DFT results

Calculations on trigonal Ba5 Co5 O14 (space group P-3m1) with DFT (r2SCAN) yield an incompressibility of 115 GPa.

With DFT (r2SCAN), we obtain for Cu2B2Se3S (space group C2) an incompressibility of 103 GPa.

Calculations on cubic Cd1 Cs2 Ge1 I6 (space group Fm-3m) with DFT (r2SCAN) yield an incompressibility of 21 GPa.

With DFT (r2SCAN), we obtain for Sr6BiO8 (space group Fm-3m) an incompressibility of 86 GPa.

Calculations on hexagonal titanium orthosilicate (space group P63mc) with DFT-PBEsol yield an incompressibility of 117 GPa.

Calculations on monoclinic Mg1 Te4 V2 (space group C2/m) with DFT-PBEsol yield an incompressibility of 51 GPa.

Calculations on tetragonal Ru3 V2 (space group I4/mmm) with DFT-PBEsol yield an incompressibility of 267 GPa.

With DFT (r2SCAN), we obtain for tetragonal Ga2 Ge1 Zr1 (space group I4/mmm) an incompressibility of 103 GPa.

With DFT (r2SCAN), we obtain for monoclinic Mn1 Te4 V2 (space group C2/m) an incompressibility of 53 GPa.

With r²SCAN+rVV10, we obtain for trigonal Ba3 Bi2 (space group P-3m1) an incompressibility of 27 GPa.

Calculations on trigonal Co1 Ge1 O6 Ru1 (space group P-31c) with r²SCAN+U yield an incompressibility of 159 GPa.

Calculations on orthorhombic Ga5 Pd2 Sr1 (space group Immm) with DFT (r2SCAN) yield an incompressibility of 79 GPa.

With DFT (r2SCAN), we obtain for monoclinic Ga1 Pt2 Sr2 (space group C2/c) an incompressibility of 73 GPa.

With DFT (r2SCAN), we obtain for rhombohedral Hf1 Mn2 (space group R-3m) an incompressibility of 68 GPa.

Calculations on rhombohedral Na3LiMo2O8·6H2O (space group R3c) with DFT (r2SCAN) yield an incompressibility of 31 GPa.

Calculations on tetragonal Ga1 La1 Si1 (space group I41md) with r²SCAN+rVV10 yield an incompressibility of 82 GPa.

Calculations on monoclinic Au1 Sn1 Y2 (space group P21/m) with DFT (r2SCAN) yield an incompressibility of 78 GPa.

Calculations on Cu2MnSnO4 (space group P2/m) with r²SCAN+U yield an incompressibility of 133 GPa.

Calculations on Bi3InMo2O12 (space group C2/c) with DFT (r2SCAN) yield an incompressibility of 66 GPa.

With DFT (r2SCAN), we obtain for tetragonal Ir2 Pt1 Rh5 (space group I4/mmm) an incompressibility of 302 GPa.

With DFT (r2SCAN), we obtain for tetragonal Ag4 Ge3 In1 Sr2 (space group P-4m2) an incompressibility of 64 GPa.

With r²SCAN+U, we obtain for orthorhombic In2 O5 V1 (space group Pna21) an incompressibility of 185 GPa.

Calculations on orthorhombic Mn1 Os1 (space group Pmma) with DFT (r2SCAN) yield an incompressibility of 209 GPa.

Calculations on orthorhombic Cr1 Pt2 W1 (space group Cmmm) with DFT (r2SCAN) (remark: not the ground state) yield an incompressibility of 233 GPa.